Calculated properties

Task: estimate the DFT-r2SCAN result for tetragonal YRhPdGe2 (space group P4/nmm, #129).
Answer: absorption of a small sphere in water (400 to 700 nm) 20 μm²/μm³ and absorption of a small sphere in water (700 to 1350 nm) 5.5 μm²/μm³

Task: estimate the DD-RSH-CAM result for a N atom occupying an O lattice site in trigonal barium magnesium tantalum oxide (space group P-3m1, #164) (on the 3e position, fractional coordinates 0.5, 0, 0) (remark: further charges may be stable).
Answer: transition level above valence band (0/-1) 2.79 eV and transition level below conduction band (0/-1) 3.31 eV

Q: What does DFT-HSE06 give for BeP2 (space group P41212)?
A: The volume is 16.3 Å³ per atom.

Q: What does DFT-r2SCAN give for X2-scandium monosilicate?
A: The rms displacement at 298 K (Sc, a) is 0.066 Å, the rms displacement at 298 K (Sc, b) is 0.073 Å, the rms displacement at 298 K (Sc, c) is 0.068 Å, the rms displacement at 298 K (Si, a) is 0.061 Å, the rms displacement at 298 K (Si, b) is 0.059 Å and the rms displacement at 298 K (Si, c) is 0.065 Å.

Task: estimate the DFT-r2SCAN result for 193Ir Mössbauer spectroscopy of trigonal Sr2LaIr (space group P3m1, #156).
Answer: isomer shift against Ir metal (Ir) 3.31 mm/s

Q: What does HSE06 + SOC give for electrons as charge carriers in monoclinic silver rhodanide?
A: The Seebeck coefficient at 300 K (doping 1e+18 per cm³) is -518 μV/K, the Seebeck coefficient at 300 K (doping 1e+19 per cm³) is -322 μV/K, the Seebeck coefficient at 300 K (doping 1e+20 per cm³) is -145 μV/K and the Seebeck coefficient at 300 K (doping 1e+21 per cm³) is -51 μV/K.

Q: What does DFT-PBEsol give for trigonal TiCuB (space group P-3m1, #164) (remark: doubtful: the average over energy may be far from the value at the Fermi level itself, and can even change the other way)?
A: The density of states within about 0.2 eV of the Fermi level is 0.474 states/eV per atom.

Q: What does N12-SX give for a freestanding sheet of ordered Hf0.25Zr0.25Ti0.5Se2 (uniaxial strain of +1% in the sheet plane, transverse to the shortest primitive vector)?
A: The calculated smallest direct gap is 0.629 eV.

Q: What does r2SCAN+rVV10 give for MoSTe on MoSeTe?
A: The binding energy is 17.56 meV/Å², the spacing is 3.976 Å and the interface dipole is -0.01 eV.

Task: estimate the DFT-PBEsol result for K2Ta2SeS3 (space group P3m1).
Answer: hole mass (harmonic mean over directions) 0.464 m_e, shear modulus (Hill average) 50.38 GPa, Young's modulus (Hill average) 124.2 GPa, elastic constant C11 150.0 GPa and elastic constant C12 47.55 GPa

Task: estimate the r2SCAN+rVV10 and r2SCAN result for orthorhombic BaY2S4 (space group Cmcm, #63).
Answer: strongest infrared line 205 cm-1, strongest infrared line's intensity 951 km/mol, total infrared intensity 3724 km/mol and highest polar longitudinal frequency 365 cm-1

Task: estimate the DFT-r2SCAN result for orthorhombic IrPtSn2 (space group Pmma, #51).
Answer: reflectance (450 nm) 50 %, reflectance (550 nm) 54 %, reflectance (633 nm) 54 % and reflectance (650 nm) 54 %